At the DFT-r2SCAN level, ordered Ta₀.₅Nb₀.₅(1 1 4) surface (space group No. 129) shows a work function of 3.9 eV.